Computed values

## sodium barium orthovanadate (NaBaVO₄) in P3m1
r2SCAN results
magnetic moment: 0.00 μB per formula unit

## P₂Se₆Sr in C2/m
r2SCAN results
magnetic moment: 0.00 μB per formula unit